Within DFT-r2SCAN, Ge2MgO8Sr3 in No. 164 is found to have a volume of 13.5 Å³ per atom.
AlIn2N3 in No. 156 was studied in DFT-PBEsol, where its volume equals 13.7 Å³ per atom.